Calculated properties

According to r2SCAN, Tl2AgNpS4 in P2/m, #10 has a unit cell volume (8 atoms) of 196.7 Å³.
At the r2SCAN level, AlZr6N3 in P21/m shows a unit cell volume (20 atoms) of 323.6 Å³.
At the HSEsol level, BaAuMg2Si in I4mm, #107 shows a unit cell volume (10 atoms) of 239.5 Å³.
At the vdW-DF3-opt2 level, AcBiI in Cmcm, #63 shows a unit cell volume of 463.0 Å³, a number of formula units Z of 4 and a volume per atom of 38.58 Å³.
At the PBEsol level, Sr2InNbO6 in Fm-3m, #225 shows a unit cell volume (Z = 4) of 541.7 Å³.
According to rev-vdW-DF2, P4S5 in P21/m, #11 has a unit cell volume (Z = 2) of 404.8 Å³.
At the r2SCAN+rVV10 level, HfTiAlB6 in P-6m2, #187 shows a unit cell volume of 80.28 Å³, a number of formula units Z of 1 and a volume per atom of 8.920 Å³.
According to PBE+D3, T2-MgAl2C2 in P-3m1 has a unit cell volume of 56.71 Å³, a number of formula units Z of 1 and a volume per atom of 11.34 Å³.